With HSE06, we obtain for amorphous 87.6SiO2–9.3TiO2–3.1Y2O3 (mol%) (remark: a learned potential made the glass) a calculated bandgap energy with band tails included of 4.636 eV.
With r²SCAN, we obtain for BaSr3Ag in Pm-3m, no. 221 a volume-normalized absorption cross section of a small nanosphere in water (400–700 nm) of 55 μm²/μm³ and a volume-normalized absorption cross section of a small nanosphere in water (700–1350 nm) of 9.6 μm²/μm³.
Calculations on Tl2PdI2Cl2 in Pmm2, no. 25 with r2SCAN+rVV10 yield an energy spacing of the two uppermost valence bands of 0.06 eV.
Calculations on Lu4C3 in I-43d, no. 220 with r2SCAN+rVV10 yield a density of 11.32 g/cm3, an energy relative to competing phases of -24 meV/atom and a cohesion energy of 6.47 eV/atom.
Calculations on FeNi7 in I4/mmm, no. 139 with PBEsol yield a lattice parameter a of 3.478 Å and a c lattice constant of 13.87 Å.
Calculations on CoPt6Ga in P4/mmm, no. 123 with r2SCAN with spin–orbit coupling yield a magnetic anisotropy energy density of 1.48 MJ/m³ and a magnetic anisotropy energy (MAE) of 1.1 meV per magnetic atom.
Calculations on Ca2ZrPd9 in P4/mmm, no. 123 with r²SCAN yield an elastic constant C11 of 168 GPa, an elastic constant C12 of 112 GPa, an elastic constant C13 of 102 GPa, an elastic constant C33 of 162 GPa, an elastic constant C44 of 63.2 GPa and an elastic constant C66 of 70.5 GPa.
Calculations on rubidium tetraphenylborate in I-42m, no. 121 with r2SCAN+rVV10 yield a modulus of rigidity (G) of 4.8 GPa, an elastic modulus of 12.5 GPa, a Poisson ratio of 0.30, a density of 1.39 g/cm3, a B of 10.0 GPa and a universal elastic anisotropy (AU) of 1.1.
With r2SCAN+rVV10, we obtain for LiAg2IBr2 in Cmc21, no. 36 a shortest Li–Br bond length of 2.48 Å, a shortest Ag–Br bond length of 2.68 Å and a shortest Li–I bond length of 2.74 Å.
With r²SCAN, we obtain for ordered YGe0.5Si0.5 in Amm2, no. 38 an average partial charge on yttrium by Bader partitioning of 1.52 e, an average partial charge on germanium by Bader partitioning of -1.56 e and an average partial charge on silicon by Bader partitioning of -1.49 e.
Calculations on UFe2Si2 in I4/mmm, no. 139 with PBEsol+SOC yield a net magnetic moment μ of 0.02 μB/atom.
Calculations on Ag4PdF5 in I4/m, no. 87 with r²SCAN yield a calculated bandgap energy of 0.00 eV.
With HSE06+D3, we obtain for a two-dimensional crystal of In4S2Se3Te in Pm, no. 6 (2 layers) a calculated bandgap energy of 0.47 eV.
Calculations on HgMnIO6 in C2, no. 5 with r²SCAN yield an electric field gradient Vzz at Mn of -5.78 ×10²¹ V/m², an unsigned quadrupole coupling constant (QCC) of Mn of 46.1 MHz, an electric field gradient Vzz at I of 5.92 ×10²¹ V/m² and an asymmetry parameter of the electric field gradient at I of 0.18.
With r2SCAN with HSE06 band edges, we obtain for P vacancy in Ca3Al2P4 in C2/c (site 8f at 0.16 0.09 0.94, in the growth that favours it most) a defect formation energy at the valence band maximum (q = -3) of 7.81 eV.
Calculations on Pb3Zr2TiO9 in Cm with r²SCAN yield a largest electro-optic tensor element rij of 30.2 pm/V, a maximum n³r of 397 pm/V and a maximum n³r/ε with ε along the applied field of 6.63 pm/V.
Calculations on C16H24CoN6O12 in P-1, no. 2 with r2SCAN+rVV10 yield an average partial charge on nitrogen by Bader partitioning of -1.31 e, an average partial charge on hydrogen by Bader partitioning of 0.26 e, an average partial charge on cobalt by Bader partitioning of 1.43 e, an average partial charge on carbon by Bader partitioning of 0.95 e and an average partial charge on oxygen by Bader partitioning of -1.25 e.
With r²SCAN, we obtain for the (331) surface of DyGa2Sn14 in F-43m a specific surface energy of 0.60 J/m2.
With r2SCAN+rVV10 with HSE06 band edges, we obtain for SrF2 (110) [Fm-3m] grown on Ca2Nb2O7 (110) [Fd-3m] a band offset VBM(SrF2) − VBM(Ca2Nb2O7) of -3.79 eV and a band offset CBM(SrF2) − CBM(Ca2Nb2O7) of 2.36 eV.
With r2SCAN with HSE06 band edges, we obtain for a substitutional Li impurity at the Sr site in rock-salt strontium oxide (remark: further charges may be stable) a FWHM at 300 K of the luminescence from electron capture by a centre of charge 0 of 0.55 eV.
Calculations on Co on Hg's site in HgBeSe2 in I-42d (in the growth that favours it most) with r2SCAN with HSE06 band edges yield a defect formation energy at the valence band maximum (q = +1) of 0.42 eV, a defect formation energy at the valence band maximum (q = 0) of 0.08 eV and a defect formation energy at the valence band maximum (q = -1) of 1.93 eV.
With rVV10, we obtain for Sc3VO4Br4 in Fmm2, no. 42 (at 1.5 GPa) an average volume per atom of 19.2 A^3/atom.
With r²SCAN, we obtain for Cs2TcH9 in P-62m an electron density-of-states effective mass of 3.3 mₑ, a NC (300 K) of 1.5e+20 cm^-3, an energy offset of the second conduction band from the first of 0.00 eV, a hole eff. mass of 18 mₑ, a valence-band density-of-states effective mass of 20 mₑ and a valence band effective density of states Nv at 300 K of 2.3e+21 cm^-3.
Calculations on P63/mmc Ti(0001) on Pbcn CaB2O4(101) with r2SCAN+rVV10 yield a minimum distance across the interface d_min of 1.98 Å and an interface dipole potential of 1.74 eV.
Calculations on Co4GaSb12 in Im-3, no. 204 with r²SCAN (remark: metallic, and in good metals electrons carry most of the heat) yield a B/G of 1.60, a longitudinal sound velocity vL of 4.64 km/s, a shear wave velocity of 2.71 km/s, an average sound speed v_avg of 3.01 km/s, a θ_Debye of 319 K and a κph,min of 0.71 W m⁻¹ K⁻¹.
Calculations on WTi2Al in P42/mmc with EAM (force field) yield a GH of 45.09 GPa, a Hill-averaged Young's modulus of 122.7 GPa, a stiffness matrix element C11 of 273.9 GPa, a stiffness matrix element C12 of 86.06 GPa, a stiffness matrix element C13 of 84.57 GPa and a stiffness matrix element C33 of 258.8 GPa.
Calculations on RbWOBr4 in C2/m with r2SCAN+U+rVV10 yield a ΔE_hull of 15 meV/atom and a density of 5.23 g/cm3.
Calculations on TaMo2Si2C5 in P3m1 with vdW-DF-cx yield an average volume per atom of 12.1 A^3/atom.
Calculations on BaYbFe4O7 in P21 with HSE06 yield a calculated bandgap energy of 2.15 eV.
Calculations on Ba4AsBr2Cl3 in Imm2 with mTASK yield an effective mass of electrons of 0.59 mₑ.
Calculations on strontium peroxide in I4/mmm, no. 139 with PBE0 yield a calculated direct band gap of 5.35 eV.
Calculations on BaHOBr in P3m1 with HSE06+BSE yield a refractive index n at 589 nm with electron-hole interaction of 1.920.